{"formula": "C8H12BrNO3", "sg": "P1", "xc": "r2SCAN+rVV10 shifted to the HSE06 gap", "onset of direct absorption at 1 per μm [eV]": 4.56, "computed onset above band gap [eV]": 0.02, "onset of direct absorption at 10 per μm [eV]": 4.85, "direct absorption at 589 nm [per μm]": 0.00, "efficiency of an ideal solar cell 0.5 μm thick by direct absorption [%]": 0.0}
{"formula": "K3Cr(O2)4 (potassium peroxochromate)", "sg": "I-42m", "xc": "r2SCAN shifted to the HSE06 gap", "onset of direct absorption at 1 per μm [eV]": 4.00, "computed onset above band gap [eV]": 0.07, "onset of direct absorption at 10 per μm [eV]": 4.31, "direct absorption at 589 nm [per μm]": 0.00, "efficiency of an ideal solar cell 0.5 μm thick by direct absorption [%]": 0.0}
{"formula": "CsK2LaCl6", "sg": "R3", "xc": "r2SCAN+rVV10 shifted to the HSE06 gap", "onset of direct absorption at 1 per μm [eV]": 6.77, "computed onset above band gap [eV]": 0.13, "onset of direct absorption at 10 per μm [eV]": 6.83, "direct absorption at 589 nm [per μm]": 0.00, "efficiency of an ideal solar cell 0.5 μm thick by direct absorption [%]": 0.0}
{"formula": "C8H24InPSi2", "sg": "P-1", "xc": "r2SCAN+rVV10 shifted to the HSE06 gap", "onset of direct absorption at 1 per μm [eV]": 5.10, "computed onset above band gap [eV]": 0.07, "onset of direct absorption at 10 per μm [eV]": 5.62, "direct absorption at 589 nm [per μm]": 0.00, "efficiency of an ideal solar cell 0.5 μm thick by direct absorption [%]": 0.0}
{"formula": "RbMgBe3F9", "sg": "P-6c2", "xc": "r2SCAN shifted to the HSE06 gap", "onset of direct absorption at 1 per μm [eV]": 10.19, "computed onset above band gap [eV]": 0.62, "onset of direct absorption at 10 per μm [eV]": 10.82, "direct absorption at 589 nm [per μm]": 0.00, "efficiency of an ideal solar cell 0.5 μm thick by direct absorption [%]": 0.0}
{"formula": "Ba2Co(AsO4)2", "sg": "P-1", "xc": "r2SCAN+U shifted to the HSE06 gap", "onset of direct absorption at 1 per μm [eV]": 5.63, "computed onset above band gap [eV]": 0.93, "onset of direct absorption at 10 per μm [eV]": 6.53, "direct absorption at 589 nm [per μm]": 0.00, "efficiency of an ideal solar cell 0.5 μm thick by direct absorption [%]": 0.0}
{"formula": "ordered RaSe0.25S0.75", "sg": "Cmmm", "xc": "r2SCAN+rVV10 shifted to the HSE06 gap", "onset of direct absorption at 1 per μm [eV]": 3.22, "computed onset above band gap [eV]": 0.03, "onset of direct absorption at 10 per μm [eV]": 3.68, "direct absorption at 589 nm [per μm]": 0.00, "efficiency of an ideal solar cell 0.5 μm thick by direct absorption [%]": 2.7}
{"formula": "C32H30N10O4S2", "sg": "P-1", "xc": "r2SCAN+rVV10 shifted to the HSE06 gap", "onset of direct absorption at 1 per μm [eV]": 3.03, "computed onset above band gap [eV]": 0.04, "onset of direct absorption at 10 per μm [eV]": 3.47, "direct absorption at 589 nm [per μm]": 0.00, "efficiency of an ideal solar cell 0.5 μm thick by direct absorption [%]": 2.7}
{"formula": "FrK4Cl5", "sg": "Immm", "xc": "r2SCAN+rVV10 shifted to the HSE06 gap", "onset of direct absorption at 1 per μm [eV]": 6.17, "computed onset above band gap [eV]": 0.29, "onset of direct absorption at 10 per μm [eV]": 7.10, "direct absorption at 589 nm [per μm]": 0.00, "efficiency of an ideal solar cell 0.5 μm thick by direct absorption [%]": 0.0}
{"formula": "Ba4Bi3F17", "sg": "P1", "xc": "r2SCAN shifted to the HSE06 gap", "onset of direct absorption at 1 per μm [eV]": 6.53, "computed onset above band gap [eV]": 0.06, "onset of direct absorption at 10 per μm [eV]": 6.80, "direct absorption at 589 nm [per μm]": 0.00, "efficiency of an ideal solar cell 0.5 μm thick by direct absorption [%]": 0.0}
{"formula": "Nd3Tb(PO4)4", "sg": "Cm", "xc": "r2SCAN shifted to the HSE06 gap", "remark": "4f levels left out", "onset of direct absorption at 1 per μm [eV]": 7.54, "computed onset above band gap [eV]": 0.11, "onset of direct absorption at 10 per μm [eV]": 7.84, "direct absorption at 589 nm [per μm]": 0.00, "efficiency of an ideal solar cell 0.5 μm thick by direct absorption [%]": 0.0}
{"formula": "Ca2CoF6", "sg": "P21/c", "xc": "r2SCAN+U shifted to the HSE06 gap", "onset of direct absorption at 1 per μm [eV]": 7.68, "computed onset above band gap [eV]": 2.62, "onset of direct absorption at 10 per μm [eV]": 8.98, "direct absorption at 589 nm [per μm]": 0.00, "efficiency of an ideal solar cell 0.5 μm thick by direct absorption [%]": 0.0}
{"formula": "K3NaFeCl6", "sg": "C2/c", "xc": "r2SCAN+U+rVV10 shifted to the HSE06 gap", "onset of direct absorption at 1 per μm [eV]": 5.25, "computed onset above band gap [eV]": 1.33, "onset of direct absorption at 10 per μm [eV]": 5.53, "direct absorption at 589 nm [per μm]": 0.00, "efficiency of an ideal solar cell 0.5 μm thick by direct absorption [%]": 0.0}
{"formula": "C8H5ClN4", "sg": "P-1", "xc": "r2SCAN+rVV10 shifted to the HSE06 gap", "onset of direct absorption at 1 per μm [eV]": 4.10, "computed onset above band gap [eV]": 0.21, "onset of direct absorption at 10 per μm [eV]": 4.20, "direct absorption at 589 nm [per μm]": 0.00, "efficiency of an ideal solar cell 0.5 μm thick by direct absorption [%]": 0.0}
{"formula": "K5TlBr6", "sg": "C2/m", "xc": "r2SCAN shifted to the HSE06 gap + SOC", "onset of direct absorption at 1 per μm [eV]": 4.67, "computed onset above band gap [eV]": 0.00, "onset of direct absorption at 10 per μm [eV]": 4.72, "direct absorption at 589 nm [per μm]": 0.00, "efficiency of an ideal solar cell 0.5 μm thick by direct absorption [%]": 0.0}
{"formula": "BaAl4O7", "sg": "C2/c", "xc": "r2SCAN shifted to the HSE06 gap", "onset of direct absorption at 1 per μm [eV]": 6.63, "computed onset above band gap [eV]": 1.21, "onset of direct absorption at 10 per μm [eV]": 7.52, "direct absorption at 589 nm [per μm]": 0.00, "efficiency of an ideal solar cell 0.5 μm thick by direct absorption [%]": 0.0}
{"formula": "C13H17NO2S", "sg": "P-1", "xc": "r2SCAN+rVV10 shifted to the HSE06 gap", "onset of direct absorption at 1 per μm [eV]": 4.21, "computed onset above band gap [eV]": 0.05, "onset of direct absorption at 10 per μm [eV]": 4.23, "direct absorption at 589 nm [per μm]": 0.00, "efficiency of an ideal solar cell 0.5 μm thick by direct absorption [%]": 0.0}
{"formula": "CsAgB2Cl8", "sg": "P-3", "xc": "r2SCAN+rVV10 shifted to the HSE06 gap", "onset of direct absorption at 1 per μm [eV]": 5.99, "computed onset above band gap [eV]": 0.30, "onset of direct absorption at 10 per μm [eV]": 6.91, "direct absorption at 589 nm [per μm]": 0.00, "efficiency of an ideal solar cell 0.5 μm thick by direct absorption [%]": 0.0}
{"formula": "RbNdO2", "sg": "R-3m", "xc": "r2SCAN shifted to the HSE06 gap", "remark": "4f levels left out", "onset of direct absorption at 1 per μm [eV]": 4.92, "computed onset above band gap [eV]": 0.08, "onset of direct absorption at 10 per μm [eV]": 5.31, "direct absorption at 589 nm [per μm]": 0.00, "efficiency of an ideal solar cell 0.5 μm thick by direct absorption [%]": 0.0}
{"formula": "Cs2PbCl2F2", "sg": "I4/mmm", "xc": "r2SCAN shifted to the HSE06 gap + SOC", "onset of direct absorption at 1 per μm [eV]": 3.52, "computed onset above band gap [eV]": 0.00, "onset of direct absorption at 10 per μm [eV]": 4.80, "direct absorption at 589 nm [per μm]": 0.00, "efficiency of an ideal solar cell 0.5 μm thick by direct absorption [%]": 1.2}
{"formula": "Bi(IO3)3", "sg": "P2_1/c", "xc": "r2SCAN shifted to the HSE06 gap + SOC", "onset of direct absorption at 1 per μm [eV]": 4.05, "computed onset above band gap [eV]": 0.11, "onset of direct absorption at 10 per μm [eV]": 4.28, "direct absorption at 589 nm [per μm]": 0.00, "efficiency of an ideal solar cell 0.5 μm thick by direct absorption [%]": 0.0}
{"formula": "C34H30N4O2", "sg": "P-1", "xc": "r2SCAN+rVV10 shifted to the HSE06 gap", "onset of direct absorption at 1 per μm [eV]": 4.48, "computed onset above band gap [eV]": 0.05, "onset of direct absorption at 10 per μm [eV]": 4.83, "direct absorption at 589 nm [per μm]": 0.00, "efficiency of an ideal solar cell 0.5 μm thick by direct absorption [%]": 0.0}
{"formula": "C2H12MoN6O4", "sg": "P21/m", "xc": "r2SCAN+rVV10 shifted to the HSE06 gap", "onset of direct absorption at 1 per μm [eV]": 5.79, "computed onset above band gap [eV]": 0.10, "onset of direct absorption at 10 per μm [eV]": 5.96, "direct absorption at 589 nm [per μm]": 0.00, "efficiency of an ideal solar cell 0.5 μm thick by direct absorption [%]": 0.0}